Computed values

| Compound | Space group | Method | Remark | Result |
|---|---|---|---|---|
| PdTa2S6 | C2/m | DFT (r2SCAN) | - | unit cell volume (18 atoms) 338.6 Å³ |
| α-elemental magnesium | - | PBE+rVV10L | - | unit-cell volume 45.51 Å³; number of atoms in the cell 2 |
| HgSTeZn | P3m1 | PET-OMat-S (machine-learned potential) | - | volume of the unit cell 112.8 Å³; number of atoms in the cell 4; volume per atom 28.19 Å³ |
| Ca₈Ir₂Pd | Cm | DFT (r2SCAN) | - | unit cell volume (Z = 2) 639.8 Å³ |
| BaMgVF7 | P21/c | r2SCAN+U | - | volume of the unit cell 523.2 Å³; number of atoms in the cell 40 |
| Hf₃InP₂ | P6₃/mmc | DFT (r2SCAN) | - | cell volume V 236.5 Å³; number of formula units Z 2; volume per atom 19.71 Å³ |
| AgIn₂LaZn | I4mm | WC | - | cell volume V 228.3 Å³; number of formula units Z 2 |
| Al₃Ga₄N₇ | R3m | DFT (r2SCAN) | - | volume of the unit cell (hexagonal axes, 42 atoms) 373.3 Å³ |
| ordered Si₀.₁₂₅Ge₀.₈₇₅ | R3 | hybrid DFT (HSE06) | - | volume of the conventional unit cell (hexagonal axes) 495.6 Å³; number of atoms in the cell 24 |
| F₂OPu | P6₃/mmc | r2SCAN+rVV10 | - | unit cell volume 94.00 Å³; number of atoms in the cell 8 |
| Cd₂MgPb | P6₃/mmc | MACE-MPA-0 (machine-learned potential) | doubtful: it relaxed to a cell whose proportions differ from the given one's by over 8% | unit cell volume 224.9 Å³; number of formula units Z 2 |
| elemental tin | C2/m | hybrid DFT (HSE06) | - | unit-cell volume (16 atoms) 585.8 Å³; volume per atom 36.62 Å³ |
| Al₂F₄O₅Si₂ | P1 | DFT (r2SCAN) | - | volume of the unit cell (13 atoms) 141.4 Å³ |
| Co₃S₂ | R32 | DFT (r2SCAN) | - | volume of the unit cell (hexagonal axes) 197.8 Å³; number of formula units Z 3; volume per atom 13.19 Å³ |
| Ca₂O₆SbV | Cmc2₁ | DFT (r2SCAN) | - | cell volume 591.6 Å³; number of formula units Z 4; volume per atom 14.79 Å³ |
| C₁₂H₅CrF₁₀O₂P | P1̄ | r2SCAN+rVV10 | - | unit cell volume (62 atoms) 688.8 Å³ |
| As₂Ga₃InSb₂ | R3m | HSEsol | - | volume of the unit cell (hexagonal axes) 636.1 Å³; number of atoms in the cell 24 |
| As₂BiK₄Mg₄Sb | I4mm | PET-MAD-S 1.6 (machine-learned potential) | - | cell volume V (24 atoms) 708.4 Å³; volume per atom 29.52 Å³ |
| F₇HfY | P2₁/m | DFT (r2SCAN) | - | volume of the unit cell 215.1 Å³; number of atoms in the cell 18 |
| K2Sb2Al2O7 | P-3m1 | DFT (PBEsol) | - | cell volume V (13 atoms) 223.6 Å³ |
| B₂C₈HgN₈ | P3̄m1 | HSE06+D3 | - | unit cell volume (19 atoms) 316.9 Å³ |
| BaH2 | P63/mmc | DFT (r2SCAN) | - | volume of the conventional unit cell (6 atoms) 102.4 Å³ |
| SrPbBr4 | P4/nmm | PET-MAD-S 1.6+D3(BJ) (machine-learned potential) | - | cell volume 385.2 Å³; number of formula units Z 2; volume per atom 32.10 Å³ |
| Ba2ZnH6 | Fmmm | DFT (PBEsol) | doubtful: it relaxed to a cell whose proportions differ from the given one's by over 8% | unit cell volume 469.2 Å³; number of formula units Z 4 |